1. Y2CaO4(001) slab (space group Pnma): the study of adsorption in HSE06+D4 (starting from r2SCAN's structures) ΔE_ads of F (HSE06-D4) 0.561 eV